Calculated properties

crystal, symmetry, case, theory, remark, result
palladium(II) bromide (PdBr2), C2/c, -, HSE06 hybrid DFT, -, calculated E_g 1.85 eV
Ta3P, P42/n, -, r2SCAN meta-GGA, -, calculated E_g 0.00 eV
Zn2Ga2Bi, I4/mmm, -, r2SCAN meta-GGA, -, Fermi-level density of states g(E_F) in the presence of SOC 0.29 per eV per atom
La2ZrIr3Ge4, P-4m2, -, r2SCAN meta-GGA, -, Re(ε) at 633 nm 2.0; imaginary part of the relative permittivity at 633 nm 13
Cu2ZnSiSeSTe2, Cm, -, HISS, -, calculated E_g 1.40 eV
gold/zinc oxide (000-1) interface, -, -, r2SCAN meta-GGA, -, interfacial energy per unit area (γ_int) 1.05 J m-2
C10H8N6Se2Zn, Cmce, "(130)-oriented surface, terminated by H over HSe, 2 C (out of C4H2N), N, C, CH (out of C4H2N), H, N, Zn, HSe, C3HN (out of C4H2N), N, C, N, C3H2N (out of C4H2N), Se (out of HSe), H, N, Zn, N and HSe, from the bulk band edges", HSE06 hybrid DFT, -, surface ionisation energy 6.35 eV
Y4Al4O11, P1, -, r2SCAN meta-GGA, -, largest component of the Pockels tensor 2.36 pm/V; largest product of the cubed refractive index and the Pockels coefficient 21.9 pm/V; maximum n³r/ε with ε along the applied field 1.24 pm/V
Mo0.75W0.25Se2 on WS2, -, -, HSE06 with r2SCAN's spin-orbit shift, -, calculated band gap of WS2 2.04 eV; calculated band gap of Mo0.75W0.25Se2 1.78 eV
Li2SbF5, Cm, -, optB86b-vdW, -, volumetric mass density 3.38 g/cc; formation energy with respect to competing phases 25 meV per atom
monoclinic sulfur hexafluoride, -, F-site vacancy, HSE06 hybrid DFT, -, charge-state transition level (+/0) referenced to the VBM 3.44 eV; donor ionization energy (+/0) 5.75 eV; acceptor ionization energy (0/-) 6.79 eV; charge-state transition level (0/-) under the CBM 2.40 eV
YFeCoP2, I-4m2, -, r2SCAN meta-GGA, -, ħω_p 2.40 eV; Fermi-surface rms average of v_F 2.70 ×10⁵ m/s; electrical resistivity times electron MFP 25.4 ×10⁻¹⁶ Ω m²; lowest Drude plasma frequency 1.87 eV; ħω_p (max) 3.21 eV; resistivity–mean free path product along the best axis 15.9 ×10⁻¹⁶ Ω m²
RbNiPuS3, Cmcm, -, r2SCAN meta-GGA, -, Rb-site V_zz 2.46 ×10²¹ V/m²; η_Q(Rb) 0.76; magnitude of the Rb quadrupole coupling constant 7.93 MHz; highest nuclear quadrupole resonance frequency of rubidium 4.33 MHz; Ni-site V_zz -11.0 ×10²¹ V/m²; η_Q(Ni) 0.35
rhombohedral lithium niobate, R3c, "Zn atom occupying a Li lattice site, Δμ at the growth limit of lowest defect ΔH_f", r2SCAN with HSE06 band edges, further charges may be stable, formation energy ΔE_f with the Fermi level at the center of the bandgap -1.13 eV
Ir5RhSi4, C2/m, +3.6% (001) biaxial strain, DFT (PBEsol), without LO-TO splitting, highest optical phonon frequency at Γ 440 cm-1
monoclinic cesium hydrogen sulfate, -, -, r2SCAN meta-GGA, -, average net Bader charge per Cs atom 0.93 e; average net Bader charge per H atom 0.66 e; average net Bader charge per S atom 4.03 e; average net Bader charge per O atom -1.40 e
SrNb2O3(PO4)2, R-3m, -, r2SCAN meta-GGA, -, per-atom electron population of the occupied Nb(4d) states 2.5; occupied Nb 4d band center relative to the valence band maximum -4.29 eV; per-atom electron population of the occupied P(3p) states 1.0; occupied P 3p band center relative to the valence band maximum -5.05 eV; per-atom electron population of the occupied O(2p) states 5.0; occupied O 2p band center relative to the valence band maximum -2.75 eV
C14H17F2NO4, P-1, -, r2SCAN+rVV10, -, formation enthalpy -0.39 eV/atom
Co(0001) on TiN(001) (rock salt structure), -, -, r2SCAN+rVV10, -, work of separation 2.66 J m-2; work of adhesion (capped at twice the metal surface energy) 2.66 J m-2; equilibrium contact angle 88 deg; equilibrium interfacial distance d_0 2.11 Å
PrAgOSe, P4/nmm, -, r2SCAN shifted to the HSE06 gap, -, n_⊥c (λ = 589 nm) 2.88; index of refraction along c at a wavelength of 589 nm 2.77
defect chalcopyrite HgAl2Se4, I-4, -, r2SCAN meta-GGA, -, net spin moment 0.00 μ_B/atom
magnesium boron nitride (Mg3BN3), P63/mmc, N-on-B antisite, r2SCAN with HSE06 band edges, -, charge-state transition level (2+/+) under the CBM 2.09 eV; charge-state transition level (+/0) referenced to the VBM 0.52 eV; donor ionization energy (+/0) 2.01 eV; acceptor ionization energy (0/-) 2.35 eV
Na4AuTl, Fmmm, "(010)-oriented surface, terminated by a half layer of Na2Tl2 over 3 Na", r2SCAN meta-GGA, -, out-of-plane displacement of outer sodium atoms (positive away from the slab centre) 0.01 Å; out-of-plane displacement of outer thallium atoms (positive away from the slab centre) -0.77 Å
SrCa2AgN, P4/mmm, -, MN12-L, -, average DOS within approximately ±0.2 eV of the Fermi level 0.593 states/eV per atom